First-principles data

Compound & Symmetry & System & experimental value & Functional & Result \\
\hline
Ag$_3$Ba$_2$Ge$_5$ & P-4m2 & - & - & a learned potential, quasi-harmonic to first order, at constant pressure, on a structure that the potential relaxed and DFT didn't & heat capacity at constant pressure at 300 K by a learned potential 249 J/(mol K) \\
AgMg & R-3m & - & AgMg (Pm-3m): heat capacity 48.8 J/(mol K) (290 to 373 K, mean over 17-100 C); AgMg (Pm-3m): linear thermal expansion coefficient 21 10⁻⁶/K (293 K) & DFT (PBEsol) & mean linear thermal expansion coefficient at 300 K 20.56 10⁻⁶/K; mean Grüneisen parameter at 300 K 2.024; heat capacity at constant pressure at 300 K 49.42 J/(mol K); entropy at 298.15 K 75.86 J/(mol K) \\
SnCdNa$_2$Se$_4$ & P2/m & - & - & PET-OMAD, quasi-harmonic to first order, at constant pressure (on a structure that the potential relaxed and DFT didn't) & heat capacity at constant pressure at 300 K by a learned potential 199.2 J/(mol K) \\
SnTi$_2$ & P6$_3$/mmc & - & - & DFT (PBEsol) & lowest optical phonon at the zone centre (negative if imaginary) 66.13 cm⁻¹; mean linear thermal expansion coefficient at 300 K 10.72 10⁻⁶/K; thermal expansion coefficient across the c axis at 300 K 8.791 10⁻⁶/K; thermal expansion coefficient along the c axis at 300 K 14.59 10⁻⁶/K; mean Grüneisen parameter at 300 K 1.805; heat capacity at constant pressure at 300 K 72.63 J/(mol K) \\
WCdBa$_2$O$_6$ & I4/m & - & - & PBEsol, harmonic, at constant volume & harmonic heat capacity at 298 K by PBEsol 207 J/(mol K) \\
Tl$_5$CuMg$_4$ & P4/m & - & - & PBEsol, quasi-harmonic to first order, at constant pressure, with the electrons' part, if any & heat capacity at constant pressure at 300 K by PBEsol 258 J/(mol K) \\
ZnLi$_2$GeO$_4$ & Pc & element: Ge & - & r2SCAN+rVV10, harmonic & ratio of the lowest phonon gap's upper edge to its lower (1 if there is no gap) by r2SCAN 1.04; zero-point energy by r2SCAN 75.4 meV per atom; vibrational entropy at 298 K by r2SCAN 131.2 J/(mol K); mean frequency of Ge's vibrations by r2SCAN 296 cm⁻¹; mean force constant of Ge by r2SCAN 595 N/m; root-mean-square displacement of Ge along one axis at 0 K by r2SCAN 0.0361 Å \\
SnCuTi & P6$_3$mc & element: Sn & - & PBEsol, harmonic & ratio of the lowest phonon gap's upper edge to its lower (1 if there is no gap) by PBEsol 1.11; zero-point energy by PBEsol 30.0 meV per atom; vibrational entropy at 298 K by PBEsol 103.2 J/(mol K); harmonic heat capacity at 298 K by PBEsol 70.8 J/(mol K); mean frequency of Sn's vibrations by PBEsol 140 cm⁻¹; root-mean-square displacement of Sn along one axis at 298 K by PBEsol 0.080 Å \\